monoclinic ordered In0.125Al0.875N in #8; DFT (r2SCAN); hydrostatic piezoelectric strain constant 0.6 pC/N; max. piezoelectric shear coefficient d_shear 6.5 pC/N; k²_max (thickness-shear mode) 6.2 %